Q: What does r2SCAN meta-GGA give for TiNb2Ir (P42/mmc)?
A: The average net Bader charge per Ti atom is 1.13 e, the average net Bader charge per Nb atom is 0.67 e and the average net Bader charge per Ir atom is -2.47 e.

Q: What does r2SCAN meta-GGA give for Zr3RhAu2Zn3 (P-62m)?
A: The L* (CIELAB colour) is 78, the CIELAB red-green coordinate a* is -2, the b* value is 2 and the chroma C* is 3.

Task: estimate the r2SCAN with HSE06 band edges result for Cl substituting for S (ClS) in Sc2SeS2 (Immm) (growth conditions giving the lowest defect formation energy).
Answer: ΔHf (EF = E_VBM + Eg/2) -0.23 eV

Task: estimate the GGA-PBEsol result for Sc2NH (P3m1).
Answer: shear modulus 73 GPa and Young modulus 183 GPa

Task: estimate the r2SCAN meta-GGA result for Y5Sc3Se8 (R-3m) (remark: metallic, and in good metals electrons carry most of the heat).
Answer: K/G 2.25, longitudinal sound velocity vL 4.93 km/s, shear sound velocity 2.60 km/s, vm 2.91 km/s, θD 307 K and amorphous limit of the lattice thermal conductivity 0.71 W/(m K)

Task: estimate the GGA-PBEsol result for a neutral vacancy on the In sublattice (VIn) in Y10In3Te3 (P-62m) (32-atom supercell).
Answer: density of electronic states g(E) within roughly 0.4 eV on either side of the Fermi level 0.891 states/eV per atom

Task: estimate the r2SCAN meta-GGA result for SrRhPt (Imma).
Answer: single-crystal elastic constant C11 203 GPa, single-crystal elastic constant C12 79.6 GPa, single-crystal elastic constant C13 99.7 GPa, single-crystal elastic constant C22 217 GPa, single-crystal elastic constant C23 91.5 GPa and single-crystal elastic constant C33 188 GPa

Task: estimate the r2SCAN meta-GGA result for La2NiIr4As3 (P-4m2).
Answer: single-crystal elastic constant C11 251 GPa, single-crystal elastic constant C12 125 GPa, single-crystal elastic constant C13 130 GPa, single-crystal elastic constant C33 278 GPa, single-crystal elastic constant C44 78.3 GPa and single-crystal elastic constant C66 70.9 GPa

Q: What does r2SCAN+rVV10 give for ordered NaHg0.5Cd0.5Br3 (R3)?
A: The conduction-band density-of-states effective mass is 0.38 m₀, the NC (300 K) is 5.8e+18 cm^-3, the energy separation between the two lowest conduction bands is 3.33 eV, the effective mass of holes is 2.1 m₀, the density of states effective mass of holes is 8.8 m₀ and the 300 K effective density of valence-band states NV is 6.5e+20 cm^-3.

Task: estimate the r2SCAN+rVV10 result for monolayer WSe2 on Cd(10-10).
Answer: vacuum-level shift ΔE_vac upon sheet adsorption 0.021 eV

Q: What does r2SCAN+rVV10 give for C10H13ClN2O4S (C2/m)?
A: The average volume of carbon atoms by Bader partitioning is 9.0 Å3, the average volume of hydrogen atoms by Bader partitioning is 5.7 Å3, the average volume of oxygen atoms by Bader partitioning is 18.0 Å3, the average volume of nitrogen atoms by Bader partitioning is 14.8 Å3, the average volume of sulfur atoms by Bader partitioning is 5.3 Å3 and the average volume of chlorine atoms by Bader partitioning is 31.9 Å3.

Q: What does r2SCAN meta-GGA give for Sc3Si (P63/mmc) (remark: without LO-TO splitting)?
A: The top zone-centre optical mode is 291 cm-1.

Q: What does r2SCAN+rVV10 give for Cs2AgAmI6 (Fm-3m)?
A: The magnitude of ms(Am) with SOC is 5.88 Bohr magnetons and the spin contribution to the total magnetic moment with SOC is 5.88 μB per formula unit.

Q: What does r2SCAN meta-GGA give for ordered Ba0.5Sr0.5Mg0.5Zn0.5Si (Pmm2) (superlattice with 1/1 periodicity)?
A: The R at 589 nm is 50.56 %, the optical extinction coefficient at a wavelength of 589 nm is 2.384, the refractive index n (λ = 193 nm) is 0.751 and the optical extinction coefficient at a wavelength of 193 nm is 1.818.

Q: What does r2SCAN meta-GGA give for La2Pt3AgZn4 (P-4m2)?
A: The dip position in the reflection spectrum is 400 nm and the R at the reflectance dip is 45 %.

Task: estimate the r2SCAN meta-GGA result for Na2SnTeO6 (P21/c) (at 300 K).
Answer: cubic-to-harmonic force ratio in percent at classical thermal displacements 15, percent of heat-carrying phonon scattering due to four-phonon processes 14 and tunnelling contribution as a percentage of thermal conductivity 9